Simulation summary

Compound & Symmetry & System & Method & Remark & Result \\
\hline
LaRh6Ge4 & P-6m2 & - & r²SCAN & - & mean interband ε2 from 800 to 2500 nm 33 \\
Ta₃SBr₇ bilayer & - & - & r²SCAN+rVV10 & - & work of separation 0.257 J/m²; shear stiffness 13.0 GPa/nm; gap between the layers' outermost nuclei 2.914 Å \\
AlBaFSi & #129 & - & r²SCAN & - & lowest optical phonon at the zone centre (negative if imaginary) 81.94 cm⁻¹ \\
Rb₂LiCmBr₆ & #225 & - & HSE & - & computed least direct gap 5.32 eV; computed band gap with spin-orbit coupling 5.03 eV \\
F₆HfHg₃Se₂ & #164 & - & HSE & - & computed band gap 4.43 eV \\
CrMn₅V₄ & #123 & - & r²SCAN & - & net magnetic moment 0.15 μB per atom \\
AlCo₂Mn & #225 & calculated at 300 K & r²SCAN & metallic, and in good metals electrons carry most of the heat; the lattice part leaves out scattering by electrons, so may be too high & lattice thermal conductivity 49 W/(m K); isotopically pure lattice thermal conductivity 49 W/(m K); lattice thermal conductivity in 100 nm grains 30 W/(m K); lattice thermal diffusivity 15 mm²/s; isochoric heat capacity 3.21 MJ/(m³ K); heat capacity weighted anharmonic linewidth percent of frequency 0.33 \\
SnTa3S6 & P63/mcm & - & HSE06+SOC & - & undoped Seebeck coefficient with scattering by density of states (300 K) 0 μV/K; undoped Seebeck coefficient with scattering by density of states (600 K) -2 μV/K; undoped Seebeck coefficient with scattering by density of states (900 K) -4 μV/K \\
La3Pd2Si2N3 & I4/mmm & Al substituting for Si, 1 in 10 & N12 & - & density of states within about 0.4 eV of the Fermi level 0.367 states/eV per atom \\
rhombohedral CuO₂Sc & - & ε_biax = +3% in the (0001) plane & r²SCAN & - & mean electron effective mass 0.73 electron masses \\
melt-quenched amorphous Al-B-Ge-Ti-O (cation ratio Al:B:Ge:Ti = 57:22:16:5) & - & - & r²SCAN+rVV10 & a learned potential made the glass & harmonic heat capacity (100 K) 0.232 J/(g K); harmonic heat capacity (150 K) 0.384 J/(g K); harmonic heat capacity (200 K) 0.515 J/(g K); harmonic heat capacity (250 K) 0.623 J/(g K); harmonic heat capacity (300 K) 0.711 J/(g K); harmonic heat capacity (400 K) 0.836 J/(g K) \\
MnS₄Ta & #31 & - & r²SCAN+rVV10 & - & volume 19.1 Å³ per atom \\
MoTa₃ & #51 & - & r²SCAN & - & field gradient Vzz (Mo) 0.55 ×10²¹ V/m²; field gradient's asymmetry (Mo) 0.65; quadrupole coupling size (Mo) 0.293 MHz; highest NQR line (Mo) 0.082 MHz \\
NaTbS2 & R-3m & at 600 K & r²SCAN & - & frequency below which heat is carried in 100 nm grains (50%) 74 cm-1; frequency below which heat is carried in 100 nm grains (90%) 139 cm-1 \\
GaP(100) [F-43m]/GaN(11-20) [P6₃mc] interface & - & - & r²SCAN+rVV10 & - & work of separation 1.81 J/m²; shortest distance across 1.92 Å; interface dipole -0.55 eV \\
CuRhS₂ & #166 & - & r²SCAN & - & computed smallest direct gap 1.236 eV \\
AsNb & #187 & - & r²SCAN & - & colour CIELAB (L*) 76; colour CIELAB (a*) 1; colour CIELAB (b*) 5; colour CIELAB (C*) 5 \\
Ba₂CN₂O & #166 & - & GGA-PBEsol & - & elastic Debye temperature 205.5 K \\
La6UO12 & R-3 & at 600 K & r²SCAN & - & cubic forces at classical thermal displacements percent of harmonic 19; four phonon percent of heat carrying phonons scattering 10; tunnelling percent of conductivity 24 \\
La6ZnN2 & I4/mmm & - & r²SCAN+rVV10 & - & volume 26.1 Å³ per atom \\
Ag₂GeS₂Te & #44 & - & r²SCAN+rVV10 & - & nearest neighbours (Ge–S) 2.20 Å; nearest neighbours (Ag–S) 2.52 Å; nearest neighbours (Ge–Te) 2.66 Å \\
Mg₄Sc₅Ti & #123 & - & r²SCAN & - & interband ε2 (3 eV) 9.7; interband ε2 (5 eV) 6.1 \\
Sb₂SeZn & #160 & - & PBEsol+D3 & - & formation energy -0.14 eV per atom \\
La₂RhSi₂ & #12 & - & r²SCAN & - & reflectance (450 nm) 45 %; reflectance (550 nm) 44 %; reflectance (633 nm) 50 %; reflectance (650 nm) 50 % \\